DFT results

MnMgLaGe2 [I-4m2] by r2SCAN + spin-orbit coupling => magnetic hardness parameter 0.83, theoretical (BH)_max 32 kJ/m³, magnetic polarization J (spin only) 0.40 T